First-principles data

compound, symmetry, method, result
RbMnSb, P4/nmm, hybrid DFT (HSE06), calculated Eg^dir 1.69 eV
Ac7Na3Cs4O14, R3m, DFT (r2SCAN), calculated Eg^dir 3.28 eV
Mg2Li4P2Te, P3m1, r²SCANh, calculated Eg^dir 3.37 eV; calculated density 2.55 g/cc; formation energy with respect to competing phases 38 meV atom⁻¹
BaZnBO3F, P-6, hybrid DFT (HSE06), calculated Eg^dir 6.10 eV
NbNa3Se4, P-43m, hybrid DFT (HSE06), calculated Eg^dir 3.44 eV; calculated density 2.16 g/cc; formation energy with respect to competing phases -17 meV atom⁻¹
CsTlF4, I4/mcm, hybrid DFT (HSE06), calculated Eg^dir 4.09 eV
HfCu3LiTe4, P-43m, hybrid DFT (HSE06), calculated Eg^dir 2.62 eV
Cs3SrF5, Amm2, hybrid DFT (HSE06), calculated Eg^dir 7.13 eV
TlAsO4, I-4, hybrid DFT (HSE06), calculated Eg^dir 3.89 eV; calculated density 4.84 g/cc; formation energy with respect to competing phases 55 meV atom⁻¹
RbNaS3, Cmc21, hybrid DFT (HSE06), calculated Eg^dir 2.49 eV
B2SO6, C2, r²SCAN+rVV10, calculated Eg^dir 7.30 eV
SnCaP2S6, P2_1, hybrid DFT (HSE06), calculated Eg^dir 2.95 eV; bandgap calculated with spin–orbit coupling (SOC) 2.83 eV